Compound & Space group & Method & Result \\
\hline
SrZnOTe & P6$_3$mc & DFT-r2SCAN & cell volume V 187.6 Å³; number of formula units Z 2 \\
WMo$_3$Se$_3$S$_3$Te$_2$ & Pm & MACE-MPA-0+D3(BJ) (machine-learned potential) & cell volume V 248.0 Å³; number of formula units Z 1; volume per atom 20.66 Å³ \\
In$_2$Ga$_2$SSe$_3$ & Pm & PBEsol+D3(BJ) & cell volume V (8 atoms) 200.1 Å³ \\
LaPdSb$_3$ & Pbcm & r²SCAN+rVV10 & cell volume V 1041 Å³; number of formula units Z 8 \\
Pt4S5Te3 & Pm & rVV10 & cell volume V (12 atoms) 262.4 Å³ \\
Y$_4$Ni$_3$PdAs$_4$ & Pmm2 & DFT-r2SCAN & cell volume V (Z = 1) 223.6 Å³; volume per atom 18.64 Å³ \\
Pd$_8$AuIn$_2$ & Immm & DFT-r2SCAN & cell volume V (Z = 2) 364.4 Å³ \\
HgZn4Te5 & Imm2 & r²SCAN+rVV10 & cell volume V 585.9 Å³; number of formula units Z 2 \\
YWFe$_6$Co$_5$ & Imm2 & DFT-PBE & cell volume V (26 atoms) 331.0 Å³ \\
L12 AgCu$_3$ & Pm$\bar{3}$m & DFT-PBEsol & cell volume V 51.25 Å³; number of formula units Z 1; volume per atom 12.81 Å³ \\
CuMn$_2$F$_6$ & P4$_2$/mnm & r²SCAN+U & cell volume V (Z = 2) 228.1 Å³ \\
Ba$_4$As$_2$BrI & R$\bar{3}$m & SevenNet-0 (machine-learned potential) & cell volume V (hexagonal axes) 985.0 Å³; number of formula units Z 3 \\
Ba$_2$WCu$_2$P$_4$ & P4$_2$/nnm & DFT-r2SCAN & cell volume V (18 atoms) 401.4 Å³; volume per atom 22.30 Å³ \\
CdZn$_3$S$_4$ & P3m1 & PET-OMat-S (machine-learned potential) & cell volume V (8 atoms) 172.9 Å³ \\
LiLa2NiO6 & R-3 & DFT-r2SCAN & cell volume V (hexagonal axes, Z = 3) 332.4 Å³ \\
BaInN & P4/nmm & r²SCAN+SOC & cell volume V (Z = 2) 143.7 Å³; volume per atom 23.95 Å³ \\
HfNb$_2$TiO$_8$ & Cmm2 & MACE-MPA-0 (machine-learned potential) & cell volume V (24 atoms) 289.4 Å³ \\
InGa$_3$PAs$_3$ & Amm2 & DFT-PBEsol & cell volume V 373.5 Å³; number of formula units Z 2 \\
YSb & R$\bar{3}$m & r²SCAN+rVV10 & cell volume V (hexagonal axes, 18 atoms) 542.9 Å³ \\
α-Fe2O3 & R-3c & DFT-HSE06 & cell volume V (hexagonal axes) 300.9 Å³; number of formula units Z 6 \\
Y$_2$ScRh$_3$ & P4/mmm & PET-OMAD-S (machine-learned potential) & cell volume V (6 atoms) 109.3 Å³ \\
CuAl2Se3I & Cm & DFT-r2SCAN & cell volume V 355.5 Å³; number of atoms in the cell 14 \\
IrSeF & P3m1 & SCAN+rVV10 & cell volume V 49.18 Å³; number of formula units Z 1 \\
LaRh$_2$Tl & P6$_3$/mmc & DFT-PBE & cell volume V 169.4 Å³; number of formula units Z 2 \\